compound; symmetry; theory; remark; energy difference ΔE with respect to the Pn-3m ordered configuration [meV per atom]
Ni2InSn3; P42/mcm; WC; doubtful: it includes the strain energy of another functional's geometry; 5.033